Q: What does r2SCAN meta-GGA give for tetragonal NdCuSb2 [#129]?
A: The Tc for a Coulomb pseudopotential of 0.10 with 4f moments neglected is 0.59 K and the Tc for a Coulomb pseudopotential of 0.16 with 4f moments neglected is 0.11 K.